Simulation summary

crystal	space group	method	result
Ca2Cu2Si3	Cmcm	r2SCAN	shear modulus of elasticity 58.1 GPa; tensile modulus 141 GPa; Poisson coefficient 0.22; mass density 3.87 g/cm3; bulk modulus (K) 82.5 GPa; AU 0.07
BaGd₂ZnO₅	Pnma, orthorhombic	r2SCAN	shear modulus of elasticity 61 GPa; tensile modulus 160 GPa